DFT results

We ran PBEsol+DMFT on TaW2Mo2 (R-3m) and found that its coefficient of the T-linear term in the electronic heat capacity is 4.905 mJ/(mol K²).
When Ca2PdIr3Ge2P2 (C2) is calculated with PBEsol+DMFT, the coefficient of the T-linear term in the electronic heat capacity is 10.93 mJ/(mol K²).
We ran PBEsol+DMFT on ordered Hf0.5Ti0.5N (I4_1/amd) and found that its coefficient of the T-linear term in the electronic heat capacity is 2.202 mJ/(mol K²).
When Ba2SiSe4 (P2_1/m) is calculated with r²SCAN+rVV10, the 50 K vibrational entropy is 51.1 J/(mol K), the 100 K vibrational entropy is 123.2 J/(mol K), the 200 K vibrational entropy is 220.5 J/(mol K), the 298 K vibrational entropy is 283.5 J/(mol K), the 600 K vibrational entropy is 401.8 J/(mol K) and the 1000 K vibrational entropy is 490.0 J/(mol K).
We ran DFT-PBEsol on GaAlSb2 (P21/m) and found that its lowest zone-centre optic mode frequency (negative when imaginary) is 33.27 cm⁻¹, its direction-averaged CLTE at 300 K is 5.509 ×10⁻⁶ K⁻¹, its average Grüneisen parameter at 300 K is 0.629, its isobaric heat capacity at 300 K is 93.68 J/(mol K) and its 298.15 K entropy is 146.16 J/(mol K).
We ran DFT (r2SCAN) on CoGaGe (Pnma) and found that its energy above the hull (EAH) is 64 meV atom⁻¹, its cohesive energy is 3.89 eV atom⁻¹, its electronic density of states at the Fermi level N(EF) is 0.61 per eV per atom, its unrenormalized Sommerfeld coefficient γ0 is 4.35 mJ/(mol K²) and its calculated density is 7.75 g/cm3.
When Zr3GeO8 (I-42m) is calculated with DFT (r2SCAN), the 50 K vibrational entropy is 8 J/(mol K), the 100 K vibrational entropy is 42 J/(mol K), the 200 K vibrational entropy is 126 J/(mol K), the 298 K vibrational entropy is 204 J/(mol K), the 600 K vibrational entropy is 379 J/(mol K) and the 1000 K vibrational entropy is 524 J/(mol K).
When La3Pd7Au2 (R-3m) is calculated with DFT (r2SCAN), the energy above the hull (EAH) is 47 meV atom⁻¹, the cohesive energy is 4.72 eV atom⁻¹, the electronic density of states at the Fermi level N(EF) is 0.49 per eV per atom, the unrenormalized Sommerfeld coefficient γ0 is 13.9 mJ/(mol K²), the calculated density is 10.92 g/cm3 and the ΔEf with SOC is -0.773 eV atom⁻¹.
We ran PBEsol+DMFT on the (001) surface plane of Pt5Ni7 (C2/m) (5.5 Å film) and found that its coefficient of the T-linear term in the electronic heat capacity is 310.8 mJ/(mol K²).
When ordered InAs0.5Sb0.5 (P3m1) is calculated with PET-OMAD-S (machine-learned potential), the 298.15 K entropy is 85.38 J/(mol K).
Experimentally, MnSi (B20, P213) has a heat capacity of 45.9 J/(mol K) (298.15 K). Experimentally, MnSi (P213) has a standard entropy of 46.5 J/(mol K) (298 K). We ran DFT (LDA) on MnSi (Pm-3m) and found that its direction-averaged CLTE at 300 K is 10.06 ×10⁻⁶ K⁻¹, its average Grüneisen parameter at 300 K is 2.225, its isobaric heat capacity at 300 K is 45.12 J/(mol K) and its 298.15 K entropy is 44.58 J/(mol K).
We ran a learned potential, harmonic, on a structure that the potential relaxed and DFT didn't on GdCuO3 (R-3c) and found that its ω_upper/ω_lower of the lowest phonon gap (MLIP, 1 if none) is 1, its zero-point vibrational energy (ZPVE) from a machine-learning interatomic potential is 57.7 meV atom⁻¹ and its MLIP vibrational entropy S_vib at 298 K is 113.5 J/(mol K).
When Rh2IrPt (R-3m) is calculated with DFT (r2SCAN), the energy above the hull (EAH) is 21 meV atom⁻¹, the cohesive energy is 5.95 eV atom⁻¹, the electronic density of states at the Fermi level N(EF) is 1.23 per eV per atom, the unrenormalized Sommerfeld coefficient γ0 is 11.56 mJ/(mol K²), the calculated density is 17.29 g/cm3 and the ΔEf with SOC is -0.036 eV atom⁻¹.
We ran DFT (r2SCAN) on CuTi2O5 (C2/c) and found that its CV at 50 K is 16.0 J/(mol K), its CV at 100 K is 55.2 J/(mol K), its CV at 200 K is 117.6 J/(mol K), its CV at 298 K is 150.4 J/(mol K), its CV at 600 K is 184.0 J/(mol K) and its CV at 1000 K is 193.6 J/(mol K).
We ran DFT (r2SCAN) on Ag2O3 (Fdd2) and found that its 50 K vibrational entropy is 8.0 J/(mol K), its 100 K vibrational entropy is 28.5 J/(mol K), its 200 K vibrational entropy is 69.5 J/(mol K), its 298 K vibrational entropy is 104.5 J/(mol K), its 600 K vibrational entropy is 180.0 J/(mol K) and its 1000 K vibrational entropy is 241.0 J/(mol K).
We ran DFT (r2SCAN) on Sr2PdAuGa4 (Amm2) and found that its energy above the hull (EAH) is 64 meV atom⁻¹, its cohesive energy is 3.43 eV atom⁻¹, its electronic density of states at the Fermi level N(EF) is 0.39 per eV per atom, its unrenormalized Sommerfeld coefficient γ0 is 7.44 mJ/(mol K²), its calculated density is 7.10 g/cm3 and its ΔEf with SOC is -0.628 eV atom⁻¹.
We ran DFT (r2SCAN) on CaNbGe (P4/nmm) and found that its energy above the hull (EAH) is 70 meV atom⁻¹, its cohesive energy is 4.68 eV atom⁻¹, its electronic density of states at the Fermi level N(EF) is 0.53 per eV per atom, its unrenormalized Sommerfeld coefficient γ0 is 3.72 mJ/(mol K²) and its calculated density is 5.16 g/cm3.
When CeP6N12H4 (Fmm2) is calculated with DFT (r2SCAN), the energy above the hull (EAH) is 47 meV atom⁻¹, the cohesive energy is 4.58 eV atom⁻¹, the electronic density of states at the Fermi level N(EF) is 0.04 per eV per atom, the unrenormalized Sommerfeld coefficient γ0 is 2.3 mJ/(mol K²) and the calculated density is 3.33 g/cm3.
When ordered Sc0.25In0.5Al0.25N (I-4) is calculated with PET-OMAD-S (machine-learned potential), the lowest zone-centre optic mode frequency (negative when imaginary) is 130.5 cm⁻¹, the direction-averaged CLTE at 300 K is 3.358 ×10⁻⁶ K⁻¹, the average Grüneisen parameter at 300 K is 0.670, the isobaric heat capacity at 300 K is 37.02 J/(mol K) and the 298.15 K entropy is 36.82 J/(mol K).
We ran PET-MAD, harmonic, at constant volume, on a structure that the potential relaxed and DFT didn't on Ba2MoN2 (Pnma) and found that its constant-volume heat capacity CV at 298 K (MLIP, harmonic approximation) is 109.5 J/(mol K).
We ran r²SCAN+rVV10 on CuIn5Te8 (P-42m) and found that its CV at 50 K is 179 J/(mol K), its CV at 100 K is 280 J/(mol K), its CV at 200 K is 329 J/(mol K), its CV at 298 K is 340 J/(mol K), its CV at 600 K is 347 J/(mol K) and its CV at 1000 K is 349 J/(mol K).
We ran r²SCAN+rVV10 on a-HfO2–SiO2 (83 mol% HfO2, 17 mol% SiO2) (remark: a learned potential made the glass) and found that its S_vib(300 K) is 2.32 k_B per atom and its vibrational zero-point energy is 73.7 meV atom⁻¹.
We ran PBEsol+DMFT on a sheet of NiSe (R-3m) (2 layers) and found that its coefficient of the T-linear term in the electronic heat capacity is 5.290 mJ/(mol K²).
We ran DFT (r2SCAN) on Mg6Ag5Bi (Immm) and found that its energy above the hull (EAH) is 67 meV atom⁻¹, its cohesive energy is 2.40 eV atom⁻¹, its electronic density of states at the Fermi level N(EF) is 0.28 per eV per atom, its unrenormalized Sommerfeld coefficient γ0 is 7.9 mJ/(mol K²), its calculated density is 6.38 g/cm3 and its ΔEf with SOC is -0.154 eV atom⁻¹.
When AlB2-type YB2 (P6/mmm) is calculated with DFT (r2SCAN), the CV at 50 K is 4.5 J/(mol K), the CV at 100 K is 17.1 J/(mol K), the CV at 200 K is 39.9 J/(mol K), the CV at 298 K is 53.7 J/(mol K), the CV at 600 K is 68.4 J/(mol K) and the CV at 1000 K is 72.3 J/(mol K).
We ran DFT (r2SCAN) on RuZn3 (I4/mmm) and found that its energy above the hull (EAH) is 0.0 meV atom⁻¹, its cohesive energy is 2.85 eV atom⁻¹, its electronic density of states at the Fermi level N(EF) is 0.20 per eV per atom, its unrenormalized Sommerfeld coefficient γ0 is 1.84 mJ/(mol K²) and its calculated density is 9.14 g/cm3.
We ran DFT (r2SCAN) on CsCuO2 (Cmcm) and found that its CV at 50 K is 30.4 J/(mol K), its CV at 100 K is 48.0 J/(mol K), its CV at 200 K is 68.0 J/(mol K), its CV at 298 K is 80.4 J/(mol K), its CV at 600 K is 93.6 J/(mol K) and its CV at 1000 K is 97.6 J/(mol K).
When TiMo4Ga2 (Pmm2) is calculated with PET-MAD, harmonic, on a structure that the potential relaxed and DFT didn't, the ω_upper/ω_lower of the lowest phonon gap (MLIP, 1 if none) is 1, the zero-point vibrational energy (ZPVE) from a machine-learning interatomic potential is 34.5 meV atom⁻¹ and the MLIP vibrational entropy S_vib at 298 K is 207.9 J/(mol K).
We ran DFT (r2SCAN) on Ba2Ru2Ga5 (P4/mmm) and found that its energy above the hull (EAH) is 52 meV atom⁻¹, its cohesive energy is 3.87 eV atom⁻¹, its electronic density of states at the Fermi level N(EF) is 0.25 per eV per atom, its unrenormalized Sommerfeld coefficient γ0 is 5.31 mJ/(mol K²) and its calculated density is 5.83 g/cm3.
When NbPt2 (I4/mmm) is calculated with DFT (r2SCAN), the 298.15 K entropy is 123.42 J/(mol K).
When Mn2CoZnN (P4/mmm) is calculated with DFT (r2SCAN), the energy above the hull (EAH) is 71 meV atom⁻¹, the cohesive energy is 3.77 eV atom⁻¹, the electronic density of states at the Fermi level N(EF) is 0.34 per eV per atom, the unrenormalized Sommerfeld coefficient γ0 is 3.95 mJ/(mol K²) and the calculated density is 7.08 g/cm3.
We ran DFT (r2SCAN) on Li2NiSi3 (P6_3/mmc) and found that its energy above the hull (EAH) is 0.0 meV atom⁻¹, its cohesive energy is 3.98 eV atom⁻¹, its electronic density of states at the Fermi level N(EF) is 0.13 per eV per atom, its unrenormalized Sommerfeld coefficient γ0 is 1.92 mJ/(mol K²) and its calculated density is 3.28 g/cm3.